Simulation summary

Sr2Zn15Ga2 (R-3m) by DFT-r2SCAN => real part ε_1 of the complex permittivity for 633 nm light -15, imaginary part of the dielectric function at 633 nm 40
Mo8 Ta1 V3 (Cmmm, #65) by DFT-r2SCAN => real part ε_1 of the complex permittivity for 633 nm light -3.1, imaginary part of the dielectric function at 633 nm 28
Ga6 Mg5 (P63/mcm, #193) by DFT-r2SCAN => real part ε_1 of the complex permittivity for 633 nm light -15, imaginary part of the dielectric function at 633 nm 36
Bi4 In15 Sn1 (P4/mmm, #123) by r2SCAN+rVV10 => real part ε_1 of the complex permittivity for 633 nm light -29, imaginary part of the dielectric function at 633 nm 23
Mo4 Ti1 V5 (P4/mmm, #123) by DFT-r2SCAN => real part ε_1 of the complex permittivity for 633 nm light -0.30, imaginary part of the dielectric function at 633 nm 27
Nb1 Pd5 Zn1 (P4/mmm, #123) by DFT-r2SCAN => real part ε_1 of the complex permittivity for 633 nm light 15, imaginary part of the dielectric function at 633 nm 48
inverse Heusler Fe2NiSi by DFT-r2SCAN => imaginary part of the dielectric function at 633 nm 20
Au8 Bi1 Sn2 (C2/m, #12) by DFT-r2SCAN => real part ε_1 of the complex permittivity for 633 nm light -20, imaginary part of the dielectric function at 633 nm 20
Ag1 Al1 (P-6m2, #187) by DFT-r2SCAN => real part ε_1 of the complex permittivity for 633 nm light -16, imaginary part of the dielectric function at 633 nm 37
Hf2RhIn (P4/mmm) by DFT-r2SCAN => real part ε_1 of the complex permittivity for 633 nm light 4.0, imaginary part of the dielectric function at 633 nm 21
Au4 Ca1 Zn6 (P-6m2, #187) by DFT-r2SCAN => real part ε_1 of the complex permittivity for 633 nm light -22, imaginary part of the dielectric function at 633 nm 15
Ag4 Sb1 (I4/m, #87) by DFT-r2SCAN => real part ε_1 of the complex permittivity for 633 nm light -9.6, imaginary part of the dielectric function at 633 nm 23
Al9 Ca1 Fe2 (P6/mmm, #191) by DFT-r2SCAN => real part ε_1 of the complex permittivity for 633 nm light 17, imaginary part of the dielectric function at 633 nm 35
Ba2 Cu1 Rh1 (R3m, #160) by r2SCAN+rVV10 => real part ε_1 of the complex permittivity for 633 nm light 3.0, imaginary part of the dielectric function at 633 nm 12
Au3 Ge1 Sn4 Sr2 (P-4m2, #115) by DFT-r2SCAN => real part ε_1 of the complex permittivity for 633 nm light -0.17, imaginary part of the dielectric function at 633 nm 17
Au1 Nb1 Ni1 Zn1 (P4mm, #99) by DFT-r2SCAN => real part ε_1 of the complex permittivity for 633 nm light -5.9, imaginary part of the dielectric function at 633 nm 17
Ba1 P2 Rh2 (I4/mmm, #139) by DFT-r2SCAN => real part ε_1 of the complex permittivity for 633 nm light 2.6, imaginary part of the dielectric function at 633 nm 9.2
Ga1 Ir2 Mg1 (P4/mmm, #123) by DFT-r2SCAN => real part ε_1 of the complex permittivity for 633 nm light 2.1, imaginary part of the dielectric function at 633 nm 14
Al3 Ga2 Sr3 (P63/mmc, #194) by DFT-r2SCAN => real part ε_1 of the complex permittivity for 633 nm light 3.0, imaginary part of the dielectric function at 633 nm 23
Nb1 Sc5 Zn4 (P4/mmm, #123) by DFT-r2SCAN => real part ε_1 of the complex permittivity for 633 nm light 1.5, imaginary part of the dielectric function at 633 nm 16
N6 Ta1 Ti2 Zr3 (C2/m, #12) by DFT-r2SCAN => real part ε_1 of the complex permittivity for 633 nm light -15, imaginary part of the dielectric function at 633 nm 4.1
Ni1 Zn4 (I4/m, #87) by DFT-r2SCAN => real part ε_1 of the complex permittivity for 633 nm light -7.4, imaginary part of the dielectric function at 633 nm 27
Ba1 Ir1 O4 Sr1 (I4mm, #107) by DFT-r2SCAN => real part ε_1 of the complex permittivity for 633 nm light 4.8, imaginary part of the dielectric function at 633 nm 0.66
Ni3 Si1 (I4/mmm, #139) by DFT-r2SCAN => real part ε_1 of the complex permittivity for 633 nm light -8.9, imaginary part of the dielectric function at 633 nm 24